Simulation summary

## ThBe13 [Fm-3c]
r2SCAN results
ε2^inter(0.5 eV): 57
ε2^inter(0.75 eV): 33
ε2^inter(1 eV): 16
ε2^inter(1.25 eV): 14
ε2^inter(1.5 eV): 20
ε2^inter(2 eV): 17

## V5CrRu2 [I4/mmm]
r2SCAN results
stiffness coefficient c11: 348 GPa
stiffness coefficient c12: 171 GPa
stiffness coefficient c13: 114 GPa
stiffness coefficient c33: 422 GPa
stiffness coefficient c44: 84.5 GPa
stiffness coefficient c66: 149 GPa

## Ca₂SnPF₃ [R-3m]
r2SCAN results
total magnetic moment per atom: 0.00 Bohr magnetons per atom

## Cu2SnTeSe2 [Cmc21]
HSE06+D3 results
heat of formation: -0.27 eV atom⁻¹

## La2Hf2O5Se2 [I4/mmm], at 600 K
r2SCAN results
median velocity of phonons carrying heat along the best-conducting direction: 2.0 km/s
median relaxation time τ of the heat carriers in the direction of maximum thermal conductivity: 6.5 ps

## PbS (100) (Fm-3m) grown on MgSiAs₂ (001) (I-42d)
r²SCAN+rVV10 results
work of separation (WoS): 0.684 J/m²
shortest nearest-neighbor distance across the interface: 2.31 Å
interface dipole: -1.49 eV

## Sc7SiS5 [Cmcm]
r2SCAN results
modulus of elasticity in shear: 55.9 GPa
Young's modulus: 141 GPa
Poisson's coefficient ν: 0.27
volumetric mass density: 3.48 g/cm3
bulk modulus (K): 100 GPa
universal anisotropy index A^U: 0.32

## Ni₂P₃O₁₀ [P2₁/m]
HSE06 results
magnitude of the largest Ni magnetic moment within atomic spheres: 1.80 μB
magnitude of the largest O magnetic moment within atomic spheres: 0.31 μB

## C14H12CdN6O2S2 [P21/c]
r²SCAN+rVV10 results
electron effective mass parallel to the layers: 6.8 m0
me* (DOS): 6.4 m0
conduction-band effective DOS at room temperature: 4.1e+20 cm^-3
splitting between the lowest and second-lowest conduction bands: 0.00 eV
effective mass of a hole (m*h): 10 m0
in-plane effective mass of holes: 6.9 m0

## Ti6AlGe3 [Cmcm]
r2SCAN results
electronic density of states at the Fermi level N(EF): 0.72 per eV per atom

## Ca₂La₇Ni₃N₉ [C2/m], double counting: fixed, bands: pbesol, kelvin: 600
PBEsol+DMFT at 600 K with a fixed double counting, paramagnetic results
DMFT spectral gap in the paramagnetic state: 0.0 eV
mass renormalisation factor within DMFT: 2.85
DMFT Sommerfeld coefficient per mole of formula units: 107.3 mJ/(mol K²)
maximum single-axis long-lived local moment of the paramagnetic phase from DMFT: 0.62 μB
largest unscreened (instantaneous) local moment along one axis within DMFT: 1.11 μB

## Cs₃PmSb₂O₆ [P-3m1]
r2SCAN results
remark: 4f levels left out
distance to the convex hull: 0.0 meV atom⁻¹
volumetric mass density: 5.32 g/cm3
formation enthalpy with spin-orbit coupling: -2.105 eV atom⁻¹

## SrGaGeH(01-11) surface [P3m1], Ga termination above Sr, from the bulk band edges
HSE06 results
surface IP: 4.04 eV

## PtSn3S8 [R-3m], at 600 K
r²SCAN+rVV10 results
50% thermal conductivity accumulation frequency: 54 cm^-1
90% thermal conductivity accumulation frequency: 119 cm^-1

## α-calcium hydride(101) surface, CaH termination above H, from the bulk band edges
HSE06 results
surface electron affinity (EA): 0.76 eV

## Al2O3 [Pbcn], (100) surface, ending in O over Al
r2SCAN results
energy of occupied surface states above the valence band maximum: 0.72 eV
unoccupied surface-state depth (Ec − Ess): 0.99 eV
mean of the two principal surface stresses (tension positive): -1.4 N/m

## NaLuP₂S₆ [P-1]
r2SCAN results
mean Na on-site force constant: 20 N/m
mean Lu on-site force constant: 121 N/m
mean P on-site force constant: 393 N/m
mean S on-site force constant: 153 N/m

## CsCuHfTe3 [P21/m]
r²SCAN+rVV10 results
unsigned quadrupole coupling constant (QCC) of Cu: 11.1 MHz
highest pure quadrupole resonance frequency of copper: 5.53 MHz
Hf-site Vzz: -9.52 ×10²¹ V/m²
EFG asymmetry (Hf): 0.05
unsigned quadrupole coupling constant (QCC) of Hf: 776 MHz
highest pure quadrupole resonance frequency of hafnium: 166 MHz

## Rb₃UO₄ [Cmmm]
r²SCAN+U results
minimum U–O interatomic distance: 1.99 Å
minimum Rb–O interatomic distance: 2.78 Å

## Mg₃ZnSn₂O₈ [R-3m]
PET-OMAD-S (machine-learned potential) results
Voigt–Reuss–Hill shear modulus: 79.22 GPa
E_VRH: 202.9 GPa
single-crystal elastic constant C11: 272.2 GPa
single-crystal elastic constant C12: 99.82 GPa
single-crystal elastic constant C13: 92.85 GPa
single-crystal elastic constant C33: 272.1 GPa

## Hf₆GeBi₂ [P-62m]
r2SCAN results
Fermi-level DOS projected onto Hf 5d orbitals (per eV per Hf atom): 0.47
Fermi-level DOS projected onto Ge 4s orbitals (per eV per Ge atom): 0.010
Fermi-level DOS projected onto Ge 4p orbitals (per eV per Ge atom): 0.099
Fermi-level DOS projected onto Bi 6s orbitals (per eV per Bi atom): 0.006
Fermi-level DOS projected onto Bi 6p orbitals (per eV per Bi atom): 0.055

## K₂GeI₂Cl₂ [I4/mmm]
r²SCAN+rVV10 results
Cl-site Vzz: 12.5 ×10²¹ V/m²
EFG asymmetry (Cl): 0.21
unsigned quadrupole coupling constant (QCC) of Cl: 24.7 MHz
highest pure quadrupole resonance frequency of chlorine: 12.4 MHz

## C₄H₆N₄O₂ [Cmcm]
HSE06 results
computed minimum direct band gap: 6.55 eV
computed SOC-corrected band gap: 6.43 eV

## CaBi₂O₄ [R3m]
r2SCAN results
volumetric mass density: 7.17 g/cm3

## ScMnNi₄(211) surface [F-43m]
r2SCAN results
γ_surf: 2.18 J/m²

## CdBeTe₂(101) surface [I-42d], half a plane of Te termination above Cd
r²SCAN+rVV10 results
unoccupied surface-state depth (Ec − Ess): 0.10 eV
mean of the two principal surface stresses (tension positive): 0.2 N/m

## Ti₅Pt₃Ni₂Ge₅ [C2], germanium-site phosphorus (P_Ge) (site 1 of 3), 1 in 10
r2SCAN results
lattice parameter a: 12.97 Å
unit cell dimension b: 5.807 Å
c lattice constant: 9.164 Å
average distance from the dopant site to its 10 nearest neighbors: 2.721 Å
relative change in volume per atom: -0.631 %

## In₂SnGeTe₄ [P2/m]
BLYP results
density of states N(E) averaged over approximately EF ± 0.4 eV: 0.422 states/eV per atom

## ErCoSi [Pnma]
r2SCAN results
remark: The state that began with all its spins parallel has moments of quite other sizes, and lies 27 meV per spin above this order in r2SCAN, which is far less than in the model. So its spins don't follow the model, and none of these values can be relied on
TN (without 4f moments): 203 K
magnetic ordering temperature in the mean-field approximation with 4f moments omitted: 280 K
Weiss temperature neglecting the 4f magnetic moments: -193 K
spin wave (SW) bandwidth WSW: 364 meV
max. magnon speed: 83 km/s

## SrCaGa₂Al₂ [P-3m1]
r2SCAN results
lightness in the CIE L*a*b* color space: 73
redness (a*): 8
CIELAB b*: 8
metric chroma C*ab: 11

## SrCaSi(001) surface [Pnma], Sr termination above Si, from the bulk band edges
HSE06 results
surface IP: 2.57 eV

## FeNi₅Pd₂ [I4/mmm]
r2SCAN results
bare intraband plasma frequency ħω_p: 5.92 eV
lowest bare plasma energy over all polarisations: 5.39 eV
localised surface plasmon Q factor (−ε1/ε2) for 633 nm light: 0.80
opaque-surface solar absorptance α_sol: 27 %
visible light transmission (VLT) through a 10 nm film: 20 %
width of the hyperbolic frequency range: 0.00 eV